Calculations on AlYTeO6 (P-31c) with r²SCAN yield a largest eigenvalue of κ_lat (r2SCAN, phonon BTE, T = 300 K) of 12.59 W m⁻¹ K⁻¹. With r²SCAN, we obtain for delafossite AlAuO2 (R-3m) (temperature: 300) a largest eigenvalue of κ_lat (r2SCAN, phonon BTE, T = 300 K) of 39.98 W m⁻¹ K⁻¹, an isotope-pure κph at T = 300 K, averaged over directions (BTE, r2SCAN) of 38.23 W m⁻¹ K⁻¹, a r2SCAN BTE 4ph share of heat-carrying phonon scattering at T = 300 K of 12.3 %, a phonon mean free path at 50% cumulative lattice thermal conductivity at 300 K (BTE, r2SCAN) of 46.7 nm, a κph,a (300 K, r2SCAN BTE) of 39.98 W m⁻¹ K⁻¹ and a lattice thermal cond. κ_latt ∥ b (T = 300 K, r2SCAN, Boltzmann eq.) of 39.98 W m⁻¹ K⁻¹. With r²SCAN, we obtain for SrB2O4 (Pbcn) a largest eigenvalue of κ_lat (r2SCAN, phonon BTE, T = 300 K) of 9.22 W m⁻¹ K⁻¹. Calculations on SnGeSe2 (R3m) (temperature: 300) with r2SCAN+rVV10 yield a largest eigenvalue of κ_lat (r2SCAN, phonon BTE, T = 300 K) of 1.38 W m⁻¹ K⁻¹, an isotope-pure κph at T = 300 K, averaged over directions (BTE, r2SCAN) of 1.26 W m⁻¹ K⁻¹, a r2SCAN BTE 4ph share of heat-carrying phonon scattering at T = 300 K of 11.0 %, a phonon mean free path at 50% cumulative lattice thermal conductivity at 300 K (BTE, r2SCAN) of 4.2 nm, a κph,a (300 K, r2SCAN BTE) of 1.38 W m⁻¹ K⁻¹ and a lattice thermal cond. κ_latt ∥ b (T = 300 K, r2SCAN, Boltzmann eq.) of 1.38 W m⁻¹ K⁻¹.